Q: What does r²SCAN+rVV10 give for C15H13NO (space group Cc)?
A: The ΔE_hull is 137 meV/atom, the energy of cohesion is 5.23 eV/atom and the ρ_calc is 1.38 g/cc.

Task: estimate the r²SCAN+rVV10 result for Sr2InSbTe5 (space group Cmc21).
Answer: ΔE_hull 17 meV/atom, energy of cohesion 3.48 eV/atom, ρ_calc 5.71 g/cc and ΔE_f with SOC -1.040 eV/atom

Task: estimate the r²SCAN+rVV10 result for Pu2CsBr6 (space group C2/m).
Answer: ΔE_hull 30 meV/atom, energy of cohesion 3.84 eV/atom, ρ_calc 4.90 g/cc and ΔE_f with SOC -1.885 eV/atom

Q: What does r2SCAN give for OsMg2H4 (space group Cmcm)?
A: The ΔE_hull is 0.0 meV/atom, the energy of cohesion is 3.34 eV/atom, the ρ_calc is 5.68 g/cc and the ΔE_f with SOC is -0.353 eV/atom.

Q: What does r2SCAN give for SmPm2NdN4 (space group P2/m) (remark: 4f levels left out)?
A: The ΔE_hull is 2 meV/atom and the ρ_calc is 8.00 g/cc.

Q: What does r²SCAN+rVV10 give for InAgRb2As2 (space group Ibam)?
A: The ΔE_hull is 28 meV/atom, the energy of cohesion is 2.73 eV/atom and the ρ_calc is 5.28 g/cc.

Task: estimate the r2SCAN result for HgCuAgF6 (space group P4_2nm).
Answer: ΔE_hull 32 meV/atom, energy of cohesion 2.96 eV/atom, ρ_calc 6.36 g/cc and ΔE_f with SOC -1.562 eV/atom

Q: What does r²SCAN+rVV10 give for US2I2 (space group C2/m)?
A: The ΔE_hull is 0.0 meV/atom, the energy of cohesion is 4.13 eV/atom, the ρ_calc is 5.30 g/cc and the ΔE_f with SOC is -1.108 eV/atom.